DFT results

With PBE, we obtain for a two-dimensional crystal of Sn2ZrS5Se a harmonic mean of the directional hole effective masses of 0.377 mₑ.
With mBJ, we obtain for Al2BiLuO6 in #146 (biaxial ε_∥ = -2.4%, (0001) plane) a harmonic mean of the directional hole effective masses of 1.794 mₑ.